{"formula": "NaIr2", "sg": "Fd-3m", "xc": "r²SCAN", "volume of the conventional unit cell [Å³]": 403.9, "number of atoms in the cell": 24}
{"formula": "CsCoSnO4", "sg": "Pmmn, #59", "xc": "r2SCAN+rVV10", "volume of the conventional unit cell [Å³]": 435.7, "number of atoms in the cell": 28, "volume per atom [Å³]": 15.56}